rhombohedral TlScSe₂ (R3̄m, No. 166), temperature: 600, bands: hse06, carriers: electrons, doping: 19
functional: strained cells' stresses (r2SCAN+rVV10)
P-wave modulus (AMSET input): 91 GPa

chalcopyrite zinc silicon phosphide (I4̄2d, No. 122), temperature: 300, carriers: electrons, doping: 19
functional: strained cells' stresses (r2SCAN+rVV10)
P-wave modulus (AMSET input): 176 GPa